- MnNb15O11 in P4/mmm: GGA-PBEsol formation energy -1.66 eV per atom
- SrNi4P2 in Cmmm: r²SCAN formation energy -0.64 eV per atom
- In5As4Sb in I-4m2: SOGGA formation energy -0.11 eV per atom
- Au2HgGeS4 in Pmn21: HSE formation energy -0.15 eV per atom
- Rb2CdP2S6 in P21/c: r²SCAN+rVV10 formation energy -0.89 eV per atom
- K2PbSe2 in P-3m1: PET-OMAD-S (machine-learned potential) formation energy -0.80 eV per atom
- Cs3SnGe2Cl9 in P-3m1: r²SCAN+rVV10 formation energy -1.62 eV per atom
- CrIr in Pmma: optB88-vdW (remark: doubtful: it includes the strain energy of another functional's geometry) formation energy -0.22 eV per atom